DFT results

Nb₂S₂BrCl (P3m1); vdW-DF-cx; conventional cell volume 118.0 Å³; number of formula units Z 1
CeIr₅ (P6/mmm); MACE-MPA-0 (machine-learned potential); cell volume V 106.3 Å³; number of atoms in the cell 6
PoSeS (R3m); r2SCAN+rVV10; unit-cell volume (hexagonal axes) 253.5 Å³; number of atoms in the cell 9
LaTiO₂Te (P4/mmm); PW91+U; unit cell volume (Z = 1) 97.16 Å³